Computed values

the scandium carbide Sc4C3 [#220] was studied in r2SCAN, where its unit cell volume (28 atoms) equals 373.5 Å³.
HfNb [P21/m] was studied in r2SCAN, where its unit cell volume equals 80.19 Å³ and its number of formula units Z equals 2.
Within r2SCAN, the zirconium molybdenum oxide ZrMo2O5 [#223] is found to have a unit cell volume (Z = 6) of 579.8 Å³.
Within HSE06+D3(BJ), the tantalum niobium selenide TaNbSe [#99] is found to have a unit cell volume (Z = 2) of 103.5 Å³ and a volume per atom of 17.26 Å³.
Within r²SCAN+D3(BJ), Sb2STeSe [#10] is found to have a unit cell volume of 280.5 Å³ and a number of atoms in the cell of 10.
Within r2SCAN, Ti2TaCuCd intermetallic [#107] is found to have a unit cell volume (10 atoms) of 167.2 Å³.
MnPt7 intermetallic [#225] was studied in MACE-MPA-0 (machine-learned potential) (remark: not the ground state), where its unit cell volume equals 495.7 Å³ and its number of atoms in the cell equals 32.
Rb2Sn(BO3)2 [#166] was studied in r2SCAN, where its unit cell volume (hexagonal axes) equals 447.5 Å³, its number of atoms in the cell equals 33 and its volume per atom equals 13.56 Å³.
Fe2Co3Ga intermetallic [#164] was studied in r2SCAN, where its unit cell volume equals 68.58 Å³ and its number of atoms in the cell equals 6.
Within r²SCAN+rVV10, the cesium lanthanum telluride Cs2La6Te9 [#193] is found to have a unit cell volume of 1418 Å³ and a number of atoms in the cell of 34.
Within PBE, the zirconium cobalt germanide Zr4Co7Ge6 [#229] is found to have a unit cell volume of 489.7 Å³, a number of atoms in the cell of 34 and a volume per atom of 14.40 Å³.
K2SrGeCl6 [R3] was studied in r²SCAN+rVV10, where its unit cell volume (hexagonal axes, Z = 3) equals 897.6 Å³ and its volume per atom equals 29.92 Å³.
Pb2Zn3Se3Te2 [#160] was studied in HSE06, where its unit cell volume (hexagonal axes) equals 936.8 Å³ and its number of formula units Z equals 3.
KFeIO6 [P312] was studied in r2SCAN, where its unit cell volume equals 130.8 Å³ and its number of formula units Z equals 1.
Within PBEsol, Y3CuAg2Al3 intermetallic [#189] is found to have a unit cell volume of 179.7 Å³, a number of atoms in the cell of 9 and a volume per atom of 19.97 Å³.
Within PBEsol, RbLi2SbS4 [#121] is found to have a unit cell volume (Z = 2) of 389.0 Å³.